First-principles data

According to a model fitted to full electron-phonon transport (PBEsol, on bands fitted to HSE06's), LiErCl₄ (space group #13) has an optimized power factor S²σ for electron doping (directional mean, model calibrated on full matrix elements) of 1.7 μW/(cm K²). According to a model fitted to full electron-phonon transport (PBEsol, on bands fitted to HSE06's), NaTbSe₂ (space group #166) (remark: not converged) has an optimized power factor S²σ for electron doping (directional mean, model calibrated on full matrix elements) of 7.7 μW/(cm K²). At the a model fitted to full electron-phonon transport (PBEsol, on bands fitted to HSE06's) level, RaHo₂PdO₅ (space group #127) shows an optimized power factor S²σ for electron doping (directional mean, model calibrated on full matrix elements) of 2.3 μW/(cm K²). At the a model fitted to full electron-phonon transport (PBEsol, on bands fitted to HSE06's) level, LiPN₂ (space group #122) shows an optimized power factor S²σ for electron doping (directional mean, model calibrated on full matrix elements) of 9.8 μW/(cm K²).